W2Ta2Si3Ge (Pmm2)
functional: PBEsol
unit cell volume: 122.3 Å³
number of atoms in the cell: 8
volume per atom: 15.28 Å³

orthorhombic Ba2In2O5
functional: r2SCAN
unit cell volume (36 atoms): 613.1 Å³

Ga-Sn compound GaSn (Imm2)
functional: SevenNet-0 (machine-learned potential)
unit cell volume (12 atoms): 289.4 Å³

zirconium rhodium boride (ZrRh3B2) (P6/mmm)
functional: r2SCAN
unit cell volume: 75.42 Å³
number of formula units Z: 1